First-principles data

## SrCaAu2Ga2 (P-3m1, #164)
rev-vdW-DF2 results
cell volume: 139.3 Å³
number of atoms in the cell: 6

## wolframite-type nickel molybdate (P2/c, #13)
r2SCAN results
remark: not the ground state
cell volume V (12 atoms): 125.8 Å³
volume per atom: 10.49 Å³

## CsPbAs (R3m, #160)
PET-OMAD-S+D3(BJ) (machine-learned potential) results
unit-cell volume (hexagonal axes, 9 atoms): 307.4 Å³

## C11b niobium disilicide
SevenNet-0 (machine-learned potential) results
cell volume V (Z = 2): 90.07 Å³
volume per atom: 15.01 Å³

## UNCl (C2/m)
r2SCAN+rVV10 results
cell volume (12 atoms): 238.7 Å³

## GdPt2 (Fd-3m)
HSE06 results
cell volume V (24 atoms): 451.9 Å³
volume per atom: 18.83 Å³

## SrMgF4 (Cmcm)
r2SCAN results
volume of the unit cell: 324.0 Å³
number of atoms in the cell: 24

## LiZn8Zr9N18 (P3m1, #156)
r2SCAN results
volume of the conventional unit cell: 442.1 Å³
number of atoms in the cell: 36
volume per atom: 12.28 Å³

## Sc2IrCu (Fm-3m, #225)
PBE results
unit-cell volume (16 atoms): 272.3 Å³

## Co7Pt (P-6m2, #187)
r2SCAN results
unit-cell volume (8 atoms): 90.88 Å³

## V72AlGe23N24 (Fmm2, #42)
r2SCAN results
volume of the conventional unit cell (480 atoms): 5659 Å³

## Nb8Ru3Cu5 (P4mm)
MACE-MPA-0 (machine-learned potential) results
unit cell volume (Z = 1): 249.2 Å³

## Au2AlGaSe4 (I-4, #82)
r2SCAN results
volume of the unit cell: 389.6 Å³
number of formula units Z: 2
volume per atom: 24.35 Å³

## Ga3Al3AsSb5 (P3m1, #156)
PBE results
conventional cell volume (Z = 1): 352.3 Å³

## alpha-cristobalite aluminium phosphate
PBE results
volume of the conventional unit cell: 379.0 Å³
number of formula units Z: 4

## H3B7O9 (R3)
PBE results
unit cell volume (hexagonal axes, Z = 3): 1574 Å³
volume per atom: 27.61 Å³

## Mg3SSeTe (P3m1, #156)
PBE results
volume of the unit cell: 167.1 Å³
number of atoms in the cell: 6

## InCmCl6 (C2, #5)
r2SCAN+rVV10 results
cell volume V (16 atoms): 460.8 Å³
volume per atom: 28.80 Å³

## HfZrNi2Si4 (P4mm, #99)
MACE-MPA-0 (machine-learned potential) results
unit cell volume (8 atoms): 120.5 Å³

## SrU2O6 (P3112, #151)
r2SCAN results
unit cell volume: 364.0 Å³
number of formula units Z: 3

## Pd14BiPbAs4 (Cmmm, #65)
PBEsol results
unit cell volume: 661.2 Å³
number of formula units Z: 2

## Tl2Hg2UI6 (C2/m)
r2SCAN+rVV10 results
unit cell volume (22 atoms): 935.0 Å³
volume per atom: 42.50 Å³

## HgIn4As4S (R3m)
SevenNet-0+D3(BJ) (machine-learned potential) results
cell volume (hexagonal axes, Z = 3): 840.6 Å³

## HfAg8 (I4/mmm, #139)
r2SCAN results
unit cell volume: 319.1 Å³
number of atoms in the cell: 18

## NaTlF2 (P4/mmm)
r2SCAN results
unit cell volume: 71.40 Å³
number of formula units Z: 1
volume per atom: 17.85 Å³

## Dy12Mn6Al (Im-3, #204)
PBE results
conventional cell volume (38 atoms): 907.8 Å³
volume per atom: 23.89 Å³

## Ni2AlSi (P21, #4)
r2SCAN results
unit cell volume (8 atoms): 91.68 Å³
volume per atom: 11.46 Å³

## indium arsenide (InAs) (P4/mmm, #123)
PBEsol+D3(BJ) results
unit cell volume: 44.00 Å³
number of atoms in the cell: 2
volume per atom: 22.00 Å³

## NaSbN2 (R-3m, #166)
LDA results
unit cell volume (hexagonal axes, 12 atoms): 144.7 Å³

## Ca3TaN3 (Cmcm, #63)
PET-MAD-S 1.6 (machine-learned potential) results
cell volume V (Z = 4): 471.8 Å³

## Li2EuGeS4 (I-42m, #121)
r2SCAN results
unit cell volume: 328.8 Å³
number of formula units Z: 2

## Sr2CoN2 (C2/m, #12)
r2SCAN results
unit cell volume: 355.8 Å³
number of formula units Z: 4